[r2SCAN meta-GGA] Lu3ScSb4 (space group Pm-3m), -3% uniaxial strain along [111]: uniaxial stress, positive in tension = -1.949 GPa
[r2SCAN meta-GGA] MoWO6 (space group P4mm), -1.6% uniaxial strain along [110]: uniaxial stress, positive in tension = -7.355 GPa